DFT results

1. CaMg2Pd2Sn2 (space group R-3m): DFT-r2SCAN interband ε2 at 0.5 eV 79, interband ε2 at 0.75 eV 46, interband ε2 at 1 eV 28, interband ε2 at 1.25 eV 16, interband ε2 at 1.5 eV 9.2, interband ε2 at 2 eV 4.8
2. Ca2RhPd3Ga4 (space group P-4m2): DFT-r2SCAN interband ε2 at 0.5 eV 97, interband ε2 at 0.75 eV 70, interband ε2 at 1 eV 37, interband ε2 at 1.25 eV 31, interband ε2 at 1.5 eV 22, interband ε2 at 2 eV 14
3. SrGaTeO5 (space group C2/c): DFT-r2SCAN interband ε2 at 3 eV 0.14, interband ε2 at 5 eV 1.1
4. AgAu4Ge (space group Amm2): DFT-r2SCAN interband ε2 at 3 eV 8.2, interband ε2 at 5 eV 5.3
5. Ca3Pd2Zn7 (space group R-3m): DFT-r2SCAN interband ε2 at 3 eV 5.4, interband ε2 at 5 eV 4.7
6. Gd3AlC (space group Pm-3m): DFT-r2SCAN interband ε2 at 0.5 eV 31, interband ε2 at 0.75 eV 23, interband ε2 at 1 eV 20, interband ε2 at 1.25 eV 18, interband ε2 at 1.5 eV 17, interband ε2 at 2 eV 18
7. MgPdZn2Ga (space group Cmcm): DFT-r2SCAN interband ε2 at 3 eV 11, interband ε2 at 5 eV 4.9
8. Mg4In3 (space group Immm): DFT-r2SCAN interband ε2 at 3 eV 5.9, interband ε2 at 5 eV 1.2
9. PdCuSn4 (space group I4/mcm): DFT-r2SCAN interband ε2 at 3 eV 13, interband ε2 at 5 eV 6.3
10. BaLaPt2Zn2 (space group P-3m1): DFT-r2SCAN interband ε2 at 3 eV 10, interband ε2 at 5 eV 3.9
11. CaAu2In3 (space group Pmc21): DFT-r2SCAN interband ε2 at 0.5 eV 111, interband ε2 at 0.75 eV 79, interband ε2 at 1 eV 65, interband ε2 at 1.25 eV 60, interband ε2 at 1.5 eV 35, interband ε2 at 2 eV 21
12. YAg3Zn (space group P21/m): DFT-r2SCAN interband ε2 at 3 eV 5.5, interband ε2 at 5 eV 6.5